Simulation summary

## NiAl(110) on top of NiSi(111)
r2SCAN+rVV10 results
W_sep: 3.04 J/m²
work of adhesion (capped at twice the metal surface energy): 3.04 J/m²
θc: 59 degrees
interface spacing: 1.61 Å

## Cr(110) on MgF2(101) (rutile structure)
r2SCAN+rVV10 results
interface spacing: 1.92 Å

## Ni2CoMo [#123]
PBEsol+SOC results
calculated electronic band gap: 0.00 eV

## BeNiW (011) surface [#62], NM calculation
r²SCAN results
surface energy: 3.54 J/m²

## CsCl-type PrCd(100)/rhombohedral CdCl2(0001) stack
r2SCAN+rVV10 with HSE06 band edges results
remark: this method failed a lab check: a barrier's change between two metals on one substrate; 4f levels left out
n-SBH: 0.143 eV
p-SBH: 4.72 eV

## Fe3MnHf2 [#194]
r²SCAN results
electronic density of states N(EF) with SO coupling: 0.40 per eV per atom
cohesive energy with SOC: 5.06 eV per atom

## TbAlTeO6 [P312]
r²SCAN results
E_f: -2.60 eV per atom

## MoHgBa2O6 [#225]
HSE results
calculated electronic band gap: 3.39 eV

## FeIBr [P-1]
r2SCAN+U+rVV10 results
Vzz at the Br nucleus: -18.1 ×10²¹ V/m²
EFG asymmetry (Br): 0.93
absolute value of the nuclear quadrupole coupling constant of bromine: 135 MHz
max. NQR freq. (Br): 76.8 MHz

## DyTlTe2 [#166]
HSE results
remark: 4f levels left out
calculated smallest direct gap: 1.93 eV
calculated band gap in the presence of spin-orbit coupling: 0.83 eV
calculated smallest direct gap including spin–orbit coupling (SOC): 1.73 eV

## VTa3C4 [#221]
BEEF-vdW results
V/N: 10.8 A^3/atom

## Ir2Cu2Ca5O12 [#1]
r²SCAN results
pressure coefficient of the band gap dE_g/dP: -13.4 meV/GPa
calculated volume deformation potential of the band gap aV: 1.33 eV
calculated derivative of the smallest direct gap with respect to ln V: 1.04 eV
logarithmic volume derivative of the magnetic moment: 0.19
B: 99.0 GPa

## AlV5 [#65]
MACE-MPA-0 (machine-learned potential) results
V/N: 13.6 A^3/atom

## CaSeO4 [#82]
GGA-PBEsol results
elastic stiffness constant C11: 11.27 GPa
elastic stiffness constant C12: -0.43 GPa
elastic stiffness constant C13: 3.21 GPa
elastic stiffness constant C33: 6.11 GPa
elastic stiffness constant C44: 0.30 GPa

## SnSb2Te4 [#166]
HSE06+D3 results
E_f: -0.18 eV per atom
lab value: formation enthalpy = -140.4 kJ/mol (298 K, EMF)

## K2Rb3IO6 [#12]
r²SCAN results
elastic constant C44: 6.3 GPa
elastic constant C55: 24.7 GPa
elastic constant C66: 21.2 GPa
elastic constant C15: 9.9 GPa
elastic constant C25: -3.6 GPa
elastic constant C35: 4.4 GPa